delta-Pd2Al3 (P-3m1), Al_i migration, path: the easiest that leads in all three directions by r²SCAN on a learned potential's paths → E_m (3D) 1.07 eV
monoclinic ZnAs2, Zn vacancy hopping, path: the easiest that leads in all three directions by r²SCAN on a learned potential's paths → E_m (3D) 1.96 eV